Calculated properties

Calculations on InBPSb (R3m) (+1.5% biaxial strain in the (0001) plane) with HSE06@PBE yield a computed band gap of 1.1 eV.

Calculations on STF-type SiGeO4 at 365 K and 6 bar (5% Cl2 in N2, emptied to 0.02 bar) with PBE-D4 yield a working capacity of 0.527 mmol/g.

With HSE, we obtain for InGeSe3 (P-31m) a computed band gap of 1.2 eV.

With r²SCAN+U, we obtain for LiURuO6 (P-31c) a largest atomic moment of 1.49 μB, a magnetisation of 0.00 T and a lead of parallel spins over the best other order of -22 meV per magnetic atom.

With r²SCAN, we obtain for tetragonal Li2 S4 Sn1 Sr1 (I-42m, no. 121) a static dielectric constant of 10.

With r²SCAN, we obtain for TlYTe2 (R-3m) (on the lattice of KYTe2) a computed band gap of 0.8 eV.

Calculations on cubic As3 In4 Sb1 (P-43m, no. 215) with GGA-PBEsol yield a bulk modulus of 51 GPa.

With GGA-PBE, we obtain for CsMoF4 (Pmna) a computed least direct gap of 1.62 eV.

With rev-vdW-DF2, we obtain for rhombohedral Bi1 Br1 Po1 (R-3m, no. 166) a computed least direct gap of 0.67 eV.

With r²SCAN+rVV10, from the Fermi surface, we obtain for tetragonal Mg2 Ru1 Y2 (I4/mmm, no. 139) a mean plasma frequency of 4.46 eV.

With r²SCAN, we obtain for hexagonal B2 S1 Sc2 (P-6m2, no. 187) a resistivity at 300 K of a square wire 8 nm wide in r2SCAN of 24.5 μΩ cm.

With r²SCAN, we obtain for CrNbO4 (I41md) a density of 5.32 g/cm³, an energy above competing phases of 9 meV/atom and a cohesive energy of 6.25 eV/atom.